First-principles data

Compound  Space group  Functional  Total magnetic moment per atom [Bohr magnetons per atom]
B2 NiMn  Pm3̄m  DFT-LDA  2.17
Li₄RhGeO₆  C2  r2SCAN meta-GGA  0.00